Simulation summary

Crystal, Symmetry, Theory, Result
B27 TiSi, -, PBEsol, cell volume V (Z = 4) 116.0 Å³; volume per atom 14.50 Å³
Sr3SiO, Pnma, r2SCAN, cell volume (20 atoms) 515.6 Å³; volume per atom 25.78 Å³
tetragonal TaNb2SbO10, "P4mm, no. 99", SevenNet-l3i5 (machine-learned potential), conventional cell volume (14 atoms) 270.1 Å³; volume per atom 19.30 Å³
monoclinic LaBi3O4S2, "Pm, no. 6", r2SCAN, unit cell volume 185.8 Å³; number of atoms in the cell 10
rhombohedral FeAs3O6, "R3c, no. 161", r2SCAN+U, "unit-cell volume (hexagonal axes, Z = 6) 875.4 Å³"
ZnTe, -, PBEsol, volume of the unit cell (8 atoms) 223.9 Å³
Hf3Si2, P4/mbm, r2SCAN, cell volume (10 atoms) 178.8 Å³; volume per atom 17.88 Å³
tetragonal PbTi2SiO6, "P4mm, no. 99", PBEsol, cell volume (10 atoms) 132.3 Å³; volume per atom 13.23 Å³
Ca5Sb2Te2, Cmce, r2SCAN, unit cell volume 1136 Å³; number of formula units Z 4; volume per atom 31.56 Å³
Ge2Si3, R-3m, PBEsol, cell volume (hexagonal axes) 630.1 Å³; number of atoms in the cell 30; volume per atom 21.00 Å³
tetragonal Rh4PtZn2Ga, "P4/mmm, no. 123", r2SCAN, cell volume (Z = 1) 110.2 Å³
tetragonal Si4C3Ge, "I-42m, no. 121", BEEF-vdW, unit cell volume 204.0 Å³; number of atoms in the cell 16
Ta3SbS6, P6322, r2SCAN, volume of the conventional unit cell (20 atoms) 405.0 Å³
orthorhombic ZrHf3O8, "Cmmm, no. 65", PBEsol, unit cell volume 300.9 Å³; number of formula units Z 2
monoclinic HfSi5N8, "Pm, no. 6", PET-OMat-S+D3(BJ) (machine-learned potential), unit cell volume 159.7 Å³; number of atoms in the cell 14
trigonal Ru2NiGe2Si, "P3m1, no. 156", PBEsol, conventional cell volume (Z = 1) 77.69 Å³